First-principles data

Formula & Space group & Theory & Result \\
\hline
perovskite magnesium metagermanate & Pnma & DFT-r2SCAN & unit-cell volume (Z = 4) 183.2 Å³; volume per atom 9.160 Å³ \\
Sc2InAlGaN5 & C2/m & SevenNet-l3i5 (machine-learned potential) & unit-cell volume (40 atoms) 436.3 Å³ \\
CGe$_{3}$Si$_{2}$Sn$_{2}$ & Cmm2 & OFR2 & unit-cell volume (16 atoms) 336.8 Å³ \\
NbW$_{2}$ & P$\bar{3}$m1 & MACE-MPA-0 (machine-learned potential) & unit-cell volume 51.40 Å³; number of atoms in the cell 3 \\